Calculated properties

At the r2SCAN+U level, ordered Na0.25Li0.75NiF3 [Im-3] shows a theoretical energy band gap of 5.20 eV.
According to r2SCAN meta-GGA, Ca3Al2Ge4 [C2/m] has a reflectivity at 450 nm of 52 %, a reflectivity at 550 nm of 52 %, a reflectivity at 633 nm of 53 % and a reflectivity at 650 nm of 53 %.
At the HSE06 hybrid DFT level, ordered Mg0.75Cd1.25C [P-43m] shows a theoretical energy band gap of 0.00 eV.
According to HSE06 hybrid DFT, substitutional C on the O site (C(O)) in kotoite (Mg3(BO3)2) (4g site at (0.25, 0.68, 0)) (remark: further charges may be stable) has an E(4+/3+) - E_VBM of 2.16 eV, an E_CBM - E(4+/3+) of 5.11 eV, an E(3+/2+) - E_VBM of 2.18 eV, an E_CBM - E(3+/2+) of 5.09 eV, an E(2+/+) - E_VBM of 2.28 eV and an E_CBM - E(2+/+) of 4.98 eV.
According to r2SCAN+rVV10, orthorhombic SiP2 [Pbam] has an effective electron mass in the c direction of 0.14 m0, a m_e* along b of 1.4 m0 and an electron effective mass along a of 1.8 m0.
According to r2SCAN meta-GGA, MoP [P-6m2] has a colour parameter L* of 74, a CIELAB red-green coordinate a* of 1, a b* value of -1 and a C* value in CIELAB color space of 2.
At the r2SCAN meta-GGA level, PdAg4Au4 [I4/mmm] shows an ω_p of 6.65 eV, a Fermi-surface rms average of v_F of 10.9 ×10⁵ m/s, a figure of merit ρ_0λ of 12.7 ×10⁻¹⁶ Ω m², a lowest Drude plasma frequency of 6.04 eV, a largest principal plasma frequency of 6.94 eV and a ρλ product along the best axis of 12.0 ×10⁻¹⁶ Ω m².
At the r2SCAN+rVV10 level, K3Sm2ErSe6 [C2/m] shows an electron effective mass of 0.53 m0.